compound & space group & experimental value & functional & result \\
\hline
CsCl-type TmCd & Pm-3m & - & PBE+D3 & elastic constant C33 86.1 GPa; elastic constant C44 50.8 GPa; elastic constant C66 50.8 GPa \\
pyrite FeS2 & - & C44 = 106.8 GPa (pyrite, single crystal, 301 K) & r²SCAN+D4 & elastic constant C33 421 GPa; elastic constant C44 125 GPa; elastic constant C66 125 GPa \\
Na2TeI6 & R-3 & - & PBEsol+D3 & elastic constant C33 26.36 GPa; elastic constant C44 11.24 GPa; highest zone-centre vibration of the computed cell 175.6 cm⁻¹; Poisson's ratio (Hill average) 0.289 \\
SrHfV2O8 & P-3m1 & - & GGA-PBEsol & elastic constant C33 109.3 GPa; elastic constant C44 21.44 GPa; Poisson's ratio (Hill average) 0.342; longitudinal speed of sound in a polycrystal 5.000 km/s; transverse speed of sound in a polycrystal 2.453 km/s; elastic Debye temperature 329.6 K \\